r²SCAN+rVV10 predicts that C30H30O6S2 [C2] has a distance to the convex hull of 228 meV/atom, an atomisation energy per atom of 4.91 eV per atom and a calculated density of 1.44 g/cm³.
r²SCAN predicts that Y5AuGa2 [I4/mcm] has a width of the hyperbolic region of 0.00 eV and a mean imaginary dielectric constant ε₂ due to interband transitions at wavelengths of 800 to 2500 nm of 39.
r²SCAN gives AgZn3 [P63/mmc] an unscreened intraband plasma energy of 9.02 eV, a first (lowest) plasmon energy of 11.93 eV, a −ε_1/ε_2 at 633 nm of 0.05, a solar absorptance of an opaque sample of 23 %, a luminous transmittance T_lum for a 10 nm thin film of 14 % and a width of the hyperbolic region of 0.00 eV.
r²SCAN+rVV10 gives Hf4Bi3Te [Pmmn] a ρλ along the worst axis of 27.6 ×10⁻¹⁶ Ω m².
r²SCAN+rVV10 with HSE06 band edges gives the H interstitial (H_i) in 3R-tungsten disulphide a (0/1+) CTL above the VBM of 1.11 eV, a (0/1+) CTL below the CBM of 0.50 eV, a (1-/0) CTL above the VBM of 1.29 eV and a (1-/0) CTL below the CBM of 0.32 eV.
r²SCAN gives CeCuTeS [P21/c] a net magnetization of 0.13 T.
r²SCAN gives TaCu4Au5 [P4/mmm] a DOS(E_F) (with SOC) of 0.37 per eV per atom.
HSE06 with spin–orbit coupling predicts that MgHfN2 [I41/amd] has an intrinsic a-axis thermopower at 900 K of -568 μV/K and a c-axis Seebeck coefficient α_c (undoped, T = 900 K) of 366 μV/K.
r²SCAN gives a (100)-oriented surface of lanthanum dititanate (La2Ti2O7) [Cmc21] (top layer La2Ti2O7, then La2Ti2O7) an outward relaxation of surface La atoms relative to the slab center of -0.13 Å and an outward relaxation of surface Ti atoms relative to the slab center of -0.17 Å.
HSE predicts that K2CoF2Br2 [C2/m] ((001) in-plane biaxial strain of +2%, no out-of-plane cell relaxation) (remark: doubtful: two programs disagree under PBEsol) has a calculated band gap of 4.69 eV.
HSE06 with spin–orbit coupling predicts that NaCdAs [Pnma] has a c-axis Seebeck coefficient α_c (undoped, T = 300 K) of -243 μV/K, a c-axis Seebeck coefficient α_c (undoped, T = 600 K) of -150 μV/K and a c-axis Seebeck coefficient α_c (undoped, T = 900 K) of -125 μV/K.
r²SCAN+rVV10 predicts that Se3S2 [Cc] has an electron effective mass for density of states calculations of 2.1 m_0, a conduction band effective density of states N_c at 300 K of 7.4e+19 per cm³, an energy separation between the two lowest conduction bands of 0.35 eV, a hole effective mass m_h* of 1.8 m_0, a density-of-states mass m_d* for holes of 4.7 m_0 and a 300 K effective density of valence-band states N_V of 2.6e+20 per cm³.
r²SCAN gives K2BiPaO6 [Pm-3m] a mass of O2 liberated in step 1 per unit mass of starting material of 2.6 %.
r²SCAN predicts that Y2Cu4P5 [I4/mmm] has a cell volume per atom of 16.0 A^3/atom.
r²SCAN+rVV10 with HSE06 band edges predicts that O vacancy in tetragonal BiOCl [P4/nmm] (remark: further charges may be stable) has a ZPL for capture of a valence-band hole (initial charge state 0) of 2.34 eV, a Franck–Condon shift for hole capture at charge 0 of 0.80 eV, an average phonon energy for hole capture in charge state 0 of 26 meV, a lower bound on the Huang–Rhys factor S for hole capture in charge state 0 of 31.5, a classical energy barrier for hole capture by multiphonon emission at charge 0 of 0.73 eV and a peak photon energy emitted if hole capture by the 0 charge state is radiative of 1.54 eV.
r²SCAN predicts that NbAgAu2 [P4/mmm] has a ρλ along the worst axis of 14.0 ×10⁻¹⁶ Ω m².
r²SCAN predicts that ZnAl10O16 [R3m] has a calculated E_g (nonpolar reference) of 4.54 eV.
LDA gives ordered Ba0.5Sr1.5MgAs2 [Cm] a formation energy per atom of -1.18 eV per atom.
r²SCAN+rVV10 gives CsNpGe2Br8 [R-3] a magnitude of the Np spin magnetic moment with spin-orbit coupling of 3.61 μ_B and a net spin magnetic moment including spin–orbit interaction of 3.88 μB per formula unit.
r²SCAN gives La2Co2Ge2C [C2/m] a bulk elastic modulus of 90 GPa.
r²SCAN gives URuSb2(101) [P4/nmm] (top layer Sb, then RuSb) a direction-averaged surface stress (tensile positive) of 1.4 N/m.
r²SCAN+U predicts that Cr2O(PO4) [C2/c] has a distance to the convex hull of 40 meV/atom and a calculated density of 3.99 g/cm³.
r²SCAN+D3(BJ)-ATM gives a 2D form of ordered Hf0.2Zr0.8Se2 [C2/m] (1L nanosheet) a calculated band gap of 0.86 eV.
r²SCAN with spin–orbit coupling gives electrons as charge carriers in Ca3Si2P4 [P21/c] (remark: The undoped crystal's own electrons and holes change the coefficient by 10 μV/K or more up to 10¹⁸ per cm³ at 900 K, and the second set's often at heavier doping and lower temperature too. Those values hang on the gap, and on giving electrons and holes the same relaxation time. r2SCAN usually makes a gap too narrow. HSE06 gives these bands a gap of 1.52 eV) a thermoelectric power at 600 K and a carrier density of 1e+18 cm⁻³ of -620 μV/K, a thermoelectric power at 600 K and a carrier density of 1e+19 cm⁻³ of -422 μV/K, a thermoelectric power at 600 K and a carrier density of 1e+20 cm⁻³ of -228 μV/K and a thermoelectric power at 600 K and a carrier density of 1e+21 cm⁻³ of -72 μV/K.
r²SCAN with spin–orbit coupling gives rhodium(III) sulfate (Rh2(SO4)3) [R-3] a spin-orbit-induced spin splitting in the valence band of 0.00 meV, a coefficient α of the SOC-induced valence-band spin splitting of 0.00 eV Å, a spin-splitting energy ΔE (CB) of 0.00 meV and a conduction-band spin-splitting constant α of 0.00 eV Å.
r²SCAN gives HgHf2Zr3Ta2O16 [P1] a calculated density of 8.96 g/cm³, a decomposition energy ΔE_d (compound minus competing phases) of 66 meV/atom and an atomisation energy per atom of 7.05 eV per atom.
r²SCAN predicts that ScIr2PdB [P4/mmm] has a real part of the dielectric constant at a wavelength of 633 nm of 13 and an imaginary part of the dielectric constant at a wavelength of 633 nm of 29.
r²SCAN predicts that NaLiRaSnSe4 [I-4] (+3.6% [001] uniaxial strain) has a strain energy per atom of 3.205 meV/atom and a uniaxial stress (tension positive) of 0.923 GPa.
HSE predicts that an Al–N defect pair (AlGe–NGe) in germanium (Ge) has a pair binding energy (positive = bound) for Al_Ge (q = -1) + N_Ge (q = +1) → (Al_Ge-N_Ge) (q = 0) of 1.28 eV and a pair binding energy (positive = bound) for Al_Ge (q = -1) + N_Ge (q = -1) → (Al_Ge-N_Ge) (q = -2) of 0.90 eV.
PBEsol+DMFT at 600 K with a fixed double counting predicts that Y4Ni3Pb4 [R3] (double counting: fixed, kelvin: 600) has a magnetic-ion character at the poorer band edge in DMFT, set to 0 if gapless or if a wide band determines the gap of 0.00 %.
r²SCAN predicts that WRuB [Pnma] has an ε″ (interband, 0.5 eV) of 62, an ε″ (interband, 0.75 eV) of 51, an ε″ (interband, 1 eV) of 33, an ε″ (interband, 1.25 eV) of 25, an ε″ (interband, 1.5 eV) of 25 and an ε″ (interband, 2 eV) of 29.
r²SCAN gives Zn2CoNi [C2/m] a lowest ω_opt(Γ) (< 0 if imaginary) of 111.0 cm^-1.